DFT results

formula  space group  method  result
NiFeCrO4  Imma, orthorhombic  r²SCANh  r²SCANh bandgap E_g 2.51 eV; difference between the direct and fundamental band gaps (r2SCANh) 0.09 eV
Cu2Zn3(PO4)4  P1, triclinic  r²SCANh  r²SCANh bandgap E_g 1.43 eV